First-principles data

Ge$_{2}$Ta$_{2}$O$_{8}$(SO$_{4}$) (space group Cc) was studied in DFT (r2SCAN), where its highest longitudinal-optic (LO) polar mode frequency equals 1248 1/cm.